crystal; space group; theory; result
UNi4Al; F-43m; rMS-RPBEl; cell volume (24 atoms) 314.8 Å³
RhPSe; P213; PBEsol; "cell volume 193.0 Å³; number of formula units Z 4; volume per atom 16.08 Å³"
Sc3Hf2Sb3; P6_3/mcm; r2SCAN+rVV10; cell volume (16 atoms) 354.9 Å³
Gd2Ti4O11; C2/c; r2SCAN; cell volume (Z = 4) 807.2 Å³
wurtzite GaP; -; LAK; "cell volume 84.03 Å³; number of atoms in the cell 4; volume per atom 21.01 Å³"
CuSn(OH)6; P-1; r2SCAN+rVV10; cell volume (Z = 4) 458.6 Å³
SrRhGa2; Cmcm; r2SCAN; "cell volume (Z = 4) 340.0 Å³; volume per atom 21.25 Å³"
BaSrGa4; P6/mmm; r2SCAN; "cell volume 163.4 Å³; number of formula units Z 1"
ordered Cs0.5K0.5TaS3; P1; r2SCAN; "cell volume 293.8 Å³; number of atoms in the cell 10"
Ba3Pb2O7; I4/mmm; PBEsol; cell volume (Z = 2) 400.9 Å³
NaB15; Imma; vdW-DF2; "cell volume 516.5 Å³; number of formula units Z 4"
GaB4As5; Cm; HISS; "cell volume 299.1 Å³; number of atoms in the cell 20"
NaAgIn4Pb; P4/nmm; r2SCAN+rVV10; "cell volume 350.4 Å³; number of atoms in the cell 14"
MgAl3GeN5; P2_1; r2SCAN; "cell volume 436.0 Å³; number of atoms in the cell 40; volume per atom 10.90 Å³"
Fr4ZnP2; R-3m; r2SCAN; "cell volume (hexagonal axes, 21 atoms) 953.2 Å³; volume per atom 45.39 Å³"
LaLuF6; P2/m; PBE; "cell volume 127.3 Å³; number of atoms in the cell 8; volume per atom 15.91 Å³"
RbGeCl3; P2_1/m; r2SCAN+rVV10; "cell volume 295.7 Å³; number of formula units Z 2"
HfSnS2Te2; P3m1; r2SCAN+rVV10; cell volume (Z = 1) 161.6 Å³
ZnCdGa4O8; F-43m; GFN1-xTB (tight binding); "cell volume 665.5 Å³; number of atoms in the cell 56"
Zr2TiCu3; P4/mmm; PBEsol; "cell volume 94.71 Å³; number of formula units Z 1"
ThPtBi; F-43m; PBEsol; cell volume (Z = 4) 321.4 Å³
Rb2ZnO2; Ibam; r2SCAN; "cell volume 376.4 Å³; number of formula units Z 4"
Li3N; P6/mmm; revPBE+D3; cell volume (4 atoms) 39.96 Å³
Li2YLuSeS3; Pm; r2SCAN; "cell volume 164.8 Å³; number of formula units Z 1"